First-principles data

| Crystal | Symmetry | Theory | Result |
|---|---|---|---|
| N8 Nb1 Ti7 | Fm-3m | r2SCAN meta-GGA | resistivity at 300 K of a square wire 8 nm wide in r2SCAN, with any correction for spin-orbit coupling 30.5 μΩ cm; Drude lifetime of the electrons at 300 K in r2SCAN, with any correction for spin-orbit coupling 3.9 fs; phonon-limited resistivity at 77 K by Ziman's formula in r2SCAN, with any correction for spin-orbit coupling 2.62 μΩ cm; plasma energy in r2SCAN, with any correction for spin-orbit coupling 6.99 eV; rise of the phonon-limited resistivity with temperature at 300 K 0.410 % per K; ratio of the highest to the lowest resistivity by direction in r2SCAN, with any correction for spin-orbit coupling 1.00 |
| Na6Ag7 | R-3m | r2SCAN meta-GGA | resistivity at 300 K of a square wire 8 nm wide in r2SCAN, with any correction for spin-orbit coupling 19.6 μΩ cm; Drude lifetime of the electrons at 300 K 22.2 fs; phonon-limited resistivity at 77 K by Ziman's formula in r2SCAN, with any correction for spin-orbit coupling 1.50 μΩ cm; plasma energy in r2SCAN 5.53 eV; rise of the phonon-limited resistivity with temperature at 300 K in r2SCAN, with any correction for spin-orbit coupling 0.345 % per K; ratio of the highest to the lowest resistivity by direction in r2SCAN, with any correction for spin-orbit coupling 1.74 |